WIrP in Pnma, no. 62 by r²SCAN → states at the Fermi level 0.14 per eV per atom
TmRh4B4 in P42/nmc by r²SCAN → width of hyperbolic range 0.00 eV, mean interband ε2 from 800 to 2500 nm 31
Sr3Ag2Sn4 in C2/m by r²SCAN → nearest neighbours (Ag–Sn) 2.78 Å, nearest neighbours (Sr–Ag) 3.37 Å, nearest neighbours (Sr–Sn) 3.42 Å
Ta$_5$NbC$_6$ in C2/m, no. 12 by r²SCAN → electrons per atom (filled shells, Ta 5d) 3.7, electrons per atom (filled shells, Nb 4d) 3.9, electrons per atom (filled shells, C 2p) 3.4, band centre from the Fermi level (filled shells, C 2p) -4.96 eV
YCu$_4$Si$_2$ in Cmmm, no. 65 by r²SCAN → states at the Fermi level 0.27 per eV per atom
Ba3P2S8 in P-3m1, electrons by r2SCAN + spin-orbit coupling → highest power factor over relaxation time (300 K) 3.5 ×10¹⁰ W/(m K² s), highest power factor over relaxation time (600 K) 9.6 ×10¹⁰ W/(m K² s), highest power factor over relaxation time (900 K) 15 ×10¹⁰ W/(m K² s)
Cs2InCrCl6 in Fm-3m by HISS (remark: not the ground state) → largest spin moment on one atom 2.919 μB
GaSb in F$\bar{4}$3m, no. 216, diffusion of interstitial hydrogen, zinc-blende, singly positive by r²SCAN → migration barrier (in all three dimensions) 0.55 eV